Calculated properties

| Compound | Space group | Method | Result |
|---|---|---|---|
| 4H-germanium | - | PET-OMat-S (machine-learned potential) | volume of the conventional unit cell 191.8 Å³; number of atoms in the cell 8 |
| Zn9Ag4Sc11 | Cmmm | r2SCAN meta-GGA | unit cell volume (Z = 2) 905.8 Å³; volume per atom 18.87 Å³ |
| PtW3 | Pm-3n | DFT (PBEsol) | unit-cell volume 124.2 Å³; number of atoms in the cell 8 |
| ordered AuNbSe0.5S2.5 | Cm | r2SCAN meta-GGA | cell volume V 379.8 Å³; number of atoms in the cell 20 |